Ga2Co3Fe3 in Pmmm by G₀W₀@PBEsol → G0W0/PBEsol hot-electron lifetime at 2 eV 3.1 fs, inelastic mean free path λ for electrons at 2 eV from one-shot GW with a PBEsol starting point 1.7 nm, inelastic mean free path λ for electrons at 5 eV from one-shot GW with a PBEsol starting point 1.2 nm, τh at 2 eV (G₀W₀, PBEsol starting point) 2.6 fs, hole λ_inel (2 eV, G₀W₀ on PBEsol) 0.4 nm, majority-to-minority electron IMFP ratio λ↑/λ↓ at 2 eV from G₀W₀ with a PBEsol starting point 8.6